Simulation summary

With DFT-r2SCAN, we obtain for Cr5Au3 (P4/mmm, No. 123) (remark: doubtful: it relaxed to a cell whose proportions differ from the given one's by over 8%) an elastic modulus C44 of 72.62 GPa and a highest spin magnetic moment among all atomic sites of 3.802 μB.
Calculations on TmHg (Pm-3m, No. 221) with DFT-r2SCAN (remark: 4f levels left out) yield a computed VBM–CBM gap of 0.0 eV.
Calculations on Li3NbO4 (I-42m, No. 121) with DFT-HSE06 yield a lowest optical phonon frequency at Γ (imaginary shown as negative) of 258.3 1/cm.
Calculations on Gd(SeO3)Cl (Pnma, No. 62) (temp. 300 K) with DFT-r2SCAN yield an upper cut-off frequency enclosing 50% of the integrated spectral thermal conductivity κ(ω) for 100 nm grains of 44 1/cm and an upper cut-off frequency enclosing 90% of the integrated spectral thermal conductivity κ(ω) for 100 nm grains of 180 1/cm.
With DFT-r2SCAN, we obtain for La3Co2Si3 (P2_1/m, No. 11) a principal EFG component Vzz at the Co site of -2.22 ×10²¹ V/m², a η of the EFG at Co of 0.63, a size of the Co NMR quadrupolar coupling CQ of 22.6 MHz and a frequency of the uppermost Co NQR line of 4.64 MHz.
Calculations on a S-on-In antisite in InAsS3 (Pnma, No. 62) (at the allowed chemical potentials that minimize its formation energy) with r2SCAN+rVV10 with HSE06 band edges (remark: further charges may be stable) yield a defect formation energy at mid-gap of 0.77 eV.
With HSE06+BSE, we obtain for Mg2ZrPbO6 (R3, No. 146) (ε_biax = +3% in the (0001) plane, all other strains zero) an Eb (lowest direct exciton) of 0.601 eV, a lowest bright exciton energy of 3.117 eV and a real part of the complex refractive index at 589 nm with excitonic effects of 2.280.
With rVV10, we obtain for C31H27NO (P1, No. 1) ((100)-plane biaxial strain: +1.2%) a maximum distance from N to its first-shell neighbors of 1.479 Å and a strain component in the direction normal to (100) of -1.810 %.
With DFT-r2SCAN, we obtain for Cu2CdSiSeTe3 (Cm) a ΔHf of -0.3 eV atom⁻¹.
Calculations on Tl5U2Br12 (C2/m, No. 12) with r2SCAN+U yield a U atomic magnetic moment μ(U) of 2.34 μB.
With DFT-r2SCAN, we obtain for Hf2TiO6 (P4_2/mnm, No. 136) an average Bader volume of Hf of 9.9 Å^3, an average Bader volume of Ti of 6.9 Å^3 and an average Bader volume of O of 13.3 Å^3.
With DFT-r2SCAN, we obtain for Mn2Al5Ge5 (Cmcm, No. 63) a Mn 3d orbital occupancy per atom of 5.9, a barycentre of the filled part of the Mn 3d band referenced to the Fermi energy of -2.55 eV, an Al 3p orbital occupancy per atom of 1.9, a barycentre of the filled part of the Al 3p band referenced to the Fermi energy of -5.04 eV, a Ge 4s orbital occupancy per atom of 1.3 and a barycentre of the filled part of the Ge 4s band referenced to the Fermi energy of -8.77 eV.
Calculations on MnSnF6 (R-3) with r2SCAN+U yield an average Bader charge of Mn of 1.71 e, an average Bader charge of Sn of 2.86 e and an average Bader charge of F of -0.76 e.
Calculations on H in an interstitial position in CuAlGeS4 (I-4, No. 82) (at the allowed chemical potentials that minimize its formation energy) with r2SCAN with HSE06 band edges yield a defect formation energy ΔHD,q (q = +1, EF = EV) of 0.10 eV, a defect formation energy ΔHD,q (q = 0, EF = EV) of 2.20 eV and a defect formation energy ΔHD,q (q = -1, EF = EV) of 3.93 eV.
With DFT-HSE06, we obtain for Mn2FeTaO6 (R3) a computed VBM–CBM gap of 2.6 eV.
Calculations on Ni26Bi15S16 (P1, No. 1) with r2SCAN+rVV10 yield a computed VBM–CBM gap of 0.0 eV.
Calculations on Nb2Ni (Cmmm, No. 65) (ordered variant in Cmmm) with r2SCAN+rVV10 yield a mean density of states in a window of roughly ±0.4 eV centred on EF of 1.035 states/eV per atom and a ΔE relative to the Fmmm configuration of 95.27 meV per atom.
With DFT-r2SCAN, we obtain for Y4Pd2O (I4/mmm) an average Bader charge of Y of 1.58 e, an average Bader charge of Pd of -2.39 e and an average Bader charge of O of -1.55 e.
Calculations on diffusion of Ti-site Al via Ti vacancies in TiO2 (rutile, -5 charge state) with CCSD(T) embedded in RPA+ (remark: The guest and the vacancy have formal charges of one sign, so they may repel, and be kept together only by the definition; this method missed its lab check) yield a 3D migration barrier of 1.89 eV.
Calculations on p-type carriers in Ba2H3Br (P-3m1, No. 164) with HSE06 + spin-orbit coupling yield a thermopower S with 1e+18 carriers/cm³ at 600 K of 552 μV/K, a thermopower S with 1e+19 carriers/cm³ at 600 K of 354 μV/K, a thermopower S with 1e+20 carriers/cm³ at 600 K of 159 μV/K and a thermopower S with 1e+21 carriers/cm³ at 600 K of 25 μV/K.
Calculations on AgUS3 (R3c, No. 161) with DFT-r2SCAN yield a ΔHf of -1.1 eV atom⁻¹.
Calculations on CsK2Sb2Br9 (P-3m1, No. 164) with r2SCAN+rVV10 yield a computed minimum vertical gap between the valence and conduction bands of 1.92 eV and a computed electronic band gap Eg with SOC included of 1.78 eV.
With r2SCAN+rVV10, we obtain for Rb2NbNiS4 (Fddd, No. 70) an average Bader volume of Rb of 28.4 Å^3, an average Bader volume of Ni of 13.3 Å^3, an average Bader volume of Nb of 14.2 Å^3 and an average Bader volume of S of 33.3 Å^3.
Calculations on Ca4Pd3Ge (Pmm2, No. 25) with DFT-r2SCAN yield an unscreened plasma frequency of 3.20 eV, a root-mean-square Fermi velocity of 4.75 ×10⁵ m/s, an electrical resistivity times electron MFP of 24.9 ×10⁻¹⁶ Ω m², an ωp,min of 1.56 eV, a maximum plasma frequency of 3.84 eV and a resistivity × MFP along the best axis of 17.3 ×10⁻¹⁶ Ω m².
Calculations on CsKS (F-43m, No. 216) with DFT-HSE06 yield a HSE06 hole effective mass along the lightest direction of 2.21 m_0, a largest eigenvalue of the HSE06 hole effective mass tensor of 2.21 m_0, a minimum vertical separation between the two highest valence bands near the VBM (HSE06) of 0.00 eV and an assured hole DOS mass mdh calculated with the HSE06 hybrid functional of 10.76 m_0.
Calculations on Fe3Ni2Pt2 (C2/m, No. 12) with DFT-r2SCAN yield a magnetization of 1.48 T and a Fermi-level spin polarization of -55 %.
With r2SCAN+rVV10, we obtain for Ag6TeS2 (C2/m) (remark: elastically unstable) a density ρ of 6.40 g/cm3.
With PBEsol on HSE06 bands + spin-orbit coupling, we obtain for n-type conduction in LiNbO3-type LiTaO3 an a-axis conductivity mass at room temperature of 2.3 m_0 and a transport effective mass in the c direction at room temperature of 0.95 m_0.
Calculations on interstitial Cu in MgCdGe2As4 (I-4) with a hydrogen-like model (on r2SCAN+rVV10's band mass) (remark: a hydrogen-like estimate) yield an EC − ED of 0.01 eV and a depth of the defect's deepest level from the nearer band edge of 0.01 eV.
With DFT-HSE06, we obtain for the (110) surface of Zr2Ag3 (I4/mmm, No. 139) (d_slab = 7.1 Å) a mean density of states in a window of roughly ±0.2 eV centred on EF of 0.656 states/eV per atom.
Calculations on Cu13Zn3 (P-6m2, No. 187) with DFT-r2SCAN yield a Cu 3d contribution to N(EF) in states per eV per Cu atom of 0.085 and a Zn 3d contribution to N(EF) in states per eV per Zn atom of 0.007.
With DFT-r2SCAN, we obtain for Yb2Zn(SO4)2(TeO3)2 (P-1, No. 2) a stiffness coefficient c45 of -1.4 GPa, a stiffness coefficient c46 of -5.8 GPa and a stiffness coefficient c56 of -0.3 GPa.